Computed values

* Bi2ScAlO6 [No. 146]: r²SCAN volume of the conventional unit cell (hexagonal axes) 372.9 Å³, number of atoms in the cell 30